DFT results

LaZr<sub>2</sub>Si<sub>4</sub> (Immm) by DFT (r2SCAN) => energy above the hull (EAH) 98 meV per atom, energy of cohesion 5.62 eV atom⁻¹, Fermi-level density of states 0.39 per eV per atom, band-structure Sommerfeld coefficient γ<sub>band</sub> 6.44 mJ/(mol K²), mass per unit volume 5.35 g/cm3
Y3Mg3PtCuGa (P-6) by DFT (r2SCAN) => energy above the hull (EAH) 15 meV per atom, energy of cohesion 3.92 eV atom⁻¹, Fermi-level density of states 0.82 per eV per atom, band-structure Sommerfeld coefficient γ<sub>band</sub> 17.46 mJ/(mol K²), mass per unit volume 5.66 g/cm3, E<sub>form</sub> (SOC) -0.599 eV atom⁻¹
Zr<sub>2</sub>NbSe<sub>6</sub> (C2/m) by r2SCAN+rVV10 => energy above the hull (EAH) 57 meV per atom, energy of cohesion 5.21 eV atom⁻¹, Fermi-level density of states 0.33 per eV per atom, band-structure Sommerfeld coefficient γ<sub>band</sub> 7.02 mJ/(mol K²), mass per unit volume 5.55 g/cm3
SrMg2Zn2Ge2 (R-3m) by DFT (r2SCAN) => energy above the hull (EAH) 132 meV per atom, energy of cohesion 2.58 eV atom⁻¹, Fermi-level density of states 0.20 per eV per atom, band-structure Sommerfeld coefficient γ<sub>band</sub> 3.22 mJ/(mol K²), mass per unit volume 4.74 g/cm3
Sr<sub>6</sub>Ni<sub>2</sub>RuO<sub>12</sub> (C2/m) by r2SCAN+U => energy above the hull (EAH) 1 meV per atom, Fermi-level density of states 0.29 per eV per atom, band-structure Sommerfeld coefficient γ<sub>band</sub> 14.3 mJ/(mol K²), mass per unit volume 5.60 g/cm3
Fe13Co3 (Amm2) by DFT (r2SCAN) => energy above the hull (EAH) 13 meV per atom, energy of cohesion 4.77 eV atom⁻¹, Fermi-level density of states 0.45 per eV per atom, band-structure Sommerfeld coefficient γ<sub>band</sub> 16.8 mJ/(mol K²), mass per unit volume 8.13 g/cm3
Mg3Au2Ga3 (Cmcm) by DFT (r2SCAN) => energy above the hull (EAH) 24 meV per atom, energy of cohesion 2.92 eV atom⁻¹, Fermi-level density of states 0.30 per eV per atom, band-structure Sommerfeld coefficient γ<sub>band</sub> 5.60 mJ/(mol K²), mass per unit volume 7.50 g/cm3, E<sub>form</sub> (SOC) -0.374 eV atom⁻¹
SrLaAu<sub>4</sub> (Immm) by DFT (r2SCAN) => energy above the hull (EAH) 7 meV per atom, energy of cohesion 4.07 eV atom⁻¹, Fermi-level density of states 0.64 per eV per atom, band-structure Sommerfeld coefficient γ<sub>band</sub> 9.06 mJ/(mol K²), mass per unit volume 11.28 g/cm3, E<sub>form</sub> (SOC) -0.835 eV atom⁻¹